| compound | space group | theory | ΔE_C (RPBE) [eV] |
|---|---|---|---|
| LaScCu4 | P6/mmm | RPBE | 1.95 |